Computed values

## tetragonal rubidium chromium sulfide (RbCrS) (space group P4/nmm)
r2SCAN results
cell volume (6 atoms): 186.2 Å³

## ZrInAl (space group I41/amd)
rev-vdW-DF2 results
cell volume: 477.1 Å³
number of atoms in the cell: 24

## monoclinic strontium calcium zinc oxide (SrCa₃Zn₄O₈) (space group Pm)
PBEsol results
cell volume: 195.3 Å³
number of formula units Z: 1

## orthorhombic titanium platinum silicide (TiPtSi₂) (space group Pmn2₁)
PBE results
cell volume: 116.9 Å³
number of atoms in the cell: 8